First-principles data

With r2SCAN with HSE06 band edges, we obtain for interstitial O (O(i)) in BaHf(BO3)2 (space group R-3c, rhombohedral) (remark: further charges may be stable) a no-phonon line energy for electron trapping by the defect in charge state 0 of 4.40 eV and a dFC (electron capture, initial charge state 0) of 4.40 eV.

Calculations on As substituting for S (As(S)) in PtP2S6 (space group C2, monoclinic) (site 4c at 0.24 0.16 0.24) with r2SCAN+rVV10 with HSE06 band edges yield a no-phonon line energy for electron trapping by the defect in charge state +1 of 1.40 eV, a dFC (electron capture, initial charge state +1) of 0.68 eV, an average vibrational quantum for electron capture by a centre of charge +1 of 15 meV, a lower bound on the Huang–Rhys factor S for electron capture in charge state +1 of 44.6, a classical electron capture barrier for charge state +1 of 0.19 eV and a peak emission energy Eem for electron capture at charge +1 (if radiative) of 0.72 eV.

Calculations on Ta on Ti's site in RbTiO(PO4) (space group Pna21) (site 4a at 0.13 0.5 0.57) with r2SCAN with HSE06 band edges (remark: further charges may be stable; Its formation energy is below zero at every Fermi level, so either the crystal takes up this defect in bulk, or a competing phase that would limit it isn't listed) yield a zero-phonon transition energy for hole capture by the q = 0 defect of 3.63 eV, a structural relaxation energy after a defect of charge 0 captures a hole of 0.94 eV, a ⟨ħω⟩ (h⁺ capture, initial q = 0) of 99 meV, a lower-bound Huang-Rhys factor for capture of a hole by the defect with charge 0 of 9.5, a crossing-point barrier for nonradiative multiphonon hole capture by the center in charge state 0 of 1.91 eV and a peak emission energy Eem for hole capture at charge 0 (if radiative) of 2.69 eV.

Calculations on a missing As atom (v(As)) in Ca3Cu2Zn2As4 (space group P-3m1, trigonal) (site 2d at 1/3 2/3 0.39) with r2SCAN with HSE06 band edges (remark: further charges may be stable) yield a zero-phonon transition energy for hole capture by the q = -1 defect of 0.40 eV, a structural relaxation energy after a defect of charge -1 captures a hole of 0.47 eV, a ⟨ħω⟩ (h⁺ capture, initial q = -1) of 15 meV, a lower-bound Huang-Rhys factor for capture of a hole by the defect with charge -1 of 30.8 and a crossing-point barrier for nonradiative multiphonon hole capture by the center in charge state -1 of 0.00 eV.